Q: What does HSE06 + SOC give for holes in Mg2ZrO4 (space group C2/m)?
A: The absolute Seebeck coefficient S(T = 600 K) at doping level N = 1e+18 cm⁻³ is 721 μV K⁻¹, the absolute Seebeck coefficient S(T = 600 K) at doping level N = 1e+19 cm⁻³ is 524 μV K⁻¹, the absolute Seebeck coefficient S(T = 600 K) at doping level N = 1e+20 cm⁻³ is 333 μV K⁻¹ and the absolute Seebeck coefficient S(T = 600 K) at doping level N = 1e+21 cm⁻³ is 185 μV K⁻¹.

Task: estimate the r2SCAN+U result for neodymium orthochromite (NdCrO3) (space group Pnma).
Answer: C44 98.1 GPa, C55 117 GPa and C66 110 GPa

Q: What does r2SCAN give for RhIr2Pt6 (space group Fmmm)?
A: The nearest-neighbour Ir–Pt distance is 2.73 Å and the nearest-neighbour Rh–Pt distance is 2.73 Å.

Task: estimate the r2SCAN+rVV10 result for C12H12N2O2 (space group C2/c).
Answer: average C Bader charge 0.13 e, average H Bader charge 0.08 e, average O Bader charge -0.63 e and average N Bader charge -0.67 e

Q: What does HSE06 give for Hg2Cd3ZnSe4Te2 (space group Cm)?
A: The average volume per atom is 30 Å³/atom.

Task: estimate the r2SCAN result for Ti2Ni3PdAl2 (space group P-4m2).
Answer: product of resistivity and electron mean free path along the least favourable axis 10.3 ×10⁻¹⁶ Ω m²

Q: What does r2SCAN give for ZnRuNi6 (space group Fm-3m)?
A: The largest local moment is 1.44 μB, the net magnetization is 0.68 T, the magnitude of the spin polarization at the Fermi level is 49 % and the min(E_non-FM) − EFM is 37 meV per magnetic atom.

Q: What does r2SCAN+DMFT at 600 K with J = 1.1 eV, paramagnetic give for Fe3CoN4 (space group P-43m) (j: 1.1, double counting: following, bands: r2scan, kelvin: 600)?
A: The DMFT gap in the paramagnetic phase is 0.0 eV.

Q: What does sX-LDA give for an ultrathin sheet of SnHf2Se6?
A: The IP is 6.5 eV.

Task: estimate the r2SCAN result for ScBN2 (space group C2/m) (uniaxial strain ε = +1% along [100]).
Answer: ΔE vs. the undeformed cell 1.014 meV per atom and longitudinal stress in uniaxial tension (+) or compression (−) 3.563 GPa

Task: estimate the r2SCAN result for calcium monoaluminate-II (at T = 300 K).
Answer: ω at 50% κph accumulation 68 cm^-1 and ω at 90% κph accumulation 333 cm^-1

Task: estimate the r2SCAN+rVV10 with HSE06 band edges result for Tm incorporated on the Ge sublattice in RbCs2Ge2Br7 (space group C2/m).
Answer: number of unpaired non-4f electrons (q = +1) 0.00 and number of unpaired non-4f electrons (q = 0) 1